At the r2SCAN+U level, Sr2Ni(SeO3)3 (P-1) shows a principal EFG component Vzz at the Ni site of 2.42 ×10²¹ V/m², a (Vxx − Vyy)/Vzz at the Ni site of 0.61, a magnitude of CQ(Ni) of 9.48 MHz and a max. NQR freq. (Ni) of 5.03 MHz. At the r2SCAN meta-GGA level, CdZn4O5 (I4/mmm) shows a mass density of 6.09 g/cm^3, a ΔE vs. competing phases of 266 meV per atom, an atomisation energy per atom of 3.41 eV per atom and a DOS at the Fermi level of 0.04 per eV per atom. According to HSE06 hybrid DFT, Pb2ZnO2Cl2 (C2/m) has a calculated band gap of 3.53 eV. According to r2SCAN meta-GGA, CsBa3V7RuAs8 (C2) has a G of 35 GPa and an elastic modulus (E) of 87 GPa. At the HSE06 hybrid DFT level, the (110) facet of Sc5Pd4Al (P4/mmm) (film 9.3 angstroms in thickness) shows an electronic DOS in a window of about ±0.2 eV centered on the Fermi energy of 0.462 states/eV per atom. At the r2SCAN+rVV10 level, C10H13CuN3O6 (P-1) shows a C 2p PDOS per atom integrated over occupied states of 2.6, a normalized first moment of the occupied C 2p projected density of states about the VBM of -5.50 eV, an O 2p PDOS per atom integrated over occupied states of 4.7 and a normalized first moment of the occupied O 2p projected density of states about the VBM of -4.03 eV. According to r2SCAN meta-GGA, the (100) facet of L12 Pt3In (2 Pt termination above PtIn) has an E_vac − EF of 5.45 eV. At the r2SCAN meta-GGA level, YCuS2 (Pnma) shows a density-of-states mass of conduction electrons of 2.7 mₑ, an effective DOS Nc (T = 300 K) of 1.1e+20 per cm³, an energy of the next conduction band above the lowest one of 0.00 eV, a hole eff. mass of 1.4 mₑ, a m*_DOS,h of 1.3 mₑ and an effective DOS Nv (T = 300 K) of 3.7e+19 per cm³.